compound  space group  theory  result
rhombohedral CuGaSn$_2$O$_6$  R3, No. 146  PBE  unit-cell volume (hexagonal axes, 30 atoms) 356.0 Å³
rhombohedral Pb$_8$Zr$_6$TaMoO$_{24}$  R3, No. 146  r2SCAN  unit-cell volume (hexagonal axes, Z = 3) 1710 Å³; volume per atom 14.25 Å³
double perovskite Sr$_2$NdBiO$_6$  -  r2SCAN  cell volume V 311.8 Å³; number of atoms in the cell 20; volume per atom 15.59 Å³
tetragonal CuAlBr$_4$  I$\bar{4}$, No. 82  PET-OMAD-S+D3(BJ) (machine-learned potential)  unit cell volume (12 atoms) 308.1 Å³